r²SCAN+rVV10 run on CsLaS2 in R3m finished: volume of the unit cell (hexagonal axes) = 778.6 Å³, number of formula units Z = 6
r²SCAN+rVV10 run on CaLa5Se6 in C2/m, monoclinic finished: volume of the unit cell = 665.0 Å³, number of atoms in the cell = 24, volume per atom = 27.71 Å³
EAM (force field) run on AuAg3 in Pmmn, orthorhombic finished: unit cell volume = 135.3 Å³, number of formula units Z = 2
vdW-DF-cx run on CsCl-type NbRu finished: unit cell volume (2 atoms) = 31.30 Å³